crystal & symmetry & functional & result \\
\hline
F$_5$Ta & C2/m & r2SCAN+rVV10 & calculated electronic band gap 6.32 eV \\
La6CTe5 & C2/m & r2SCAN+rVV10 & interband ε$_2$ averaged over 800–2500 nm 7.9 \\
P$_2$Pb$_2$S$_6$ & P2$_1$/c & r2SCAN shifted to the HSE06 gap + SOC & n (E ∥ b, λ = 589 nm) 2.98; principal refractive index at 589 nm (20° from a) 2.99; index of refraction at 589 nm for light polarized 14° from the c-axis 3.05 \\
Cu$_3$Ni$_3$Pt$_2$ & Pmmm & r2SCAN & elastic tensor component C$_{44}$ 114 GPa; elastic tensor component C$_{55}$ 96.2 GPa; elastic tensor component C$_{66}$ 112 GPa \\